With optPBE-vdW, we obtain for PtSn₂S₆ (No. 12) an E_form of -0.5 eV per atom.
With DFT-r2SCAN, we obtain for olivine-type ZnEr₂S₄ an E_form of -2.0 eV per atom.
With DFT-r2SCAN, we obtain for γ-Ni₃Mo an E_form of -0.1 eV per atom.
Calculations on ZrCa₂O₃ (No. 6) with DFT-r2SCAN yield an E_form of -3.1 eV per atom.
With DFT-r2SCAN, we obtain for Ga₇CuBa₂ (No. 115) an E_form of -0.4 eV per atom.
With PET-MAD-S 1.6 (machine-learned potential), we obtain for HgCd3Se2Te2 (Amm2) an E_form of -0.5 eV per atom.
With r2SCAN+rVV10, we obtain for MgSmCsCl₆ (No. 149) an E_form of -2.5 eV per atom.
Calculations on HfMgSc₂N (No. 123) with DFT-r2SCAN yield an E_form of -0.8 eV per atom.
With DFT-PBEsol, we obtain for Zr₂HfGeO₈ (No. 35) an E_form of -3.0 eV per atom.
With DFT-PBEsol, we obtain for Pt₄Cu₃Co (No. 123) an E_form of -0.1 eV per atom.
Calculations on SnSi3Ge4 (R3m) with BLYP yield an E_form of 0.1 eV per atom.
With r2SCAN+rVV10, we obtain for Zr₂MnNa₂Se₆ (No. 12) an E_form of -1.4 eV per atom.
Calculations on Li5PS (P63/mmc) with DFT-r2SCAN yield an E_form of -1.1 eV per atom.
Calculations on Ru₂N (No. 141) with PET-OMat-S (machine-learned potential) yield an E_form of 0.4 eV per atom.
Calculations on PdAu (Fd-3m) with MACE-MPA-0 (machine-learned potential) yield an E_form of -0.1 eV per atom.
With MACE-MPA-0 (machine-learned potential), we obtain for In3GaP3Sb (Amm2) an E_form of -0.2 eV per atom.
With DFT-r2SCAN, we obtain for Nb₂Y₂C₃ (No. 12) an E_form of -0.6 eV per atom.
With DFT-r2SCAN, we obtain for Co₂YP₂ (No. 129) an E_form of -1.0 eV per atom.
Calculations on WSrBS₅ (No. 7) with DFT-r2SCAN yield an E_form of -1.0 eV per atom.
Calculations on ordered Ta₀.₅Nb₀.₅Pt₂Al₅ (No. 65) with DFT-HSE06 yield an E_form of -0.7 eV per atom.
Calculations on Al₂CuAgS₄ (No. 121) with DFT (LDA) (remark: doubtful: it includes the strain energy of another functional's geometry) yield an E_form of -0.9 eV per atom.
Calculations on Zn₂PdNb (No. 123) with DFT (LDA) (remark: doubtful: it includes the strain energy of another functional's geometry) yield an E_form of -0.3 eV per atom.
Calculations on Y2Se3 (C2/m) with vdW-DF-cx (remark: doubtful: it includes the strain energy of another functional's geometry) yield an E_form of -2.0 eV per atom.
Calculations on Sc₂La₂Si₂O (No. 139) with DFT-r2SCAN yield an E_form of -1.6 eV per atom.